Simulation summary

compound, space group, theory, remark, result
BaAu2O4, Cmmm, HSE06, -, magnetic moment 0.00 μB per formula unit
Sn4TeS3, Pm-3m, r2SCAN+rVV10, -, magnetic moment per formula unit 0.00 μB
ZrTi2CuCd2, I4/mmm, r2SCAN+D3(BJ)-ATM, another spin order may be lower, total spin moment per formula unit 2.96 μB
HfNbRu2, P4/mmm, r²SCAN, -, magnetic moment 0.27 μB per formula unit